Computed values

Within r2SCAN meta-GGA, CsAlO2 (Fd-3m) is found to have a net moment of 0.00 μB/formula unit.
Within PBEsol+SOC, CsUAuTe3 (Cmcm) (remark: other calculations of this phase find no net moment) is found to have a net moment of 1.66 μB/formula unit.
Within r²SCAN+rVV10, CuCrS2 (R3m) is found to have a magnetic moment per formula unit of 0.00 μB.
Cs2Cl (R-3m) was studied in vdW-DF-cx, where its magnetic moment per formula unit equals 0.00 μB.
L11 PtCo (R-3m) was studied in GGA-PBEsol, where its magnetic moment equals 2.14 μB/formula unit.
Within GGA-PBEsol, Hf4CN3 (R-3m) is found to have a magnetic moment of 0.00 μB per formula unit.
Nb2PtTe6 (C2/m) was studied in r²SCAN+rVV10, where its total magnetic moment equals 0.00 μB/formula unit.
Within r2SCAN meta-GGA, PrNiGa (Pnma) (remark: 4f moments left out) is found to have a magnetic moment of 0.00 μB/formula unit.
Cr5C2Se (Cmmm) was studied in r2SCAN meta-GGA, where its total magnetic moment per formula unit equals 1.09 μB.
Within r2SCAN meta-GGA, InNbO4 (Pnc2) is found to have a total magnetic moment of 0.00 μB per formula unit.
Within vdW-DF-cx, Zr2FeRh (Cmmm) (remark: another spin order may be lower) is found to have a magnetic moment of 0.72 μB per formula unit.
Within GGA-PBE, K4CoBi2 (C2221) is found to have a net moment per formula unit of 0.00 μB.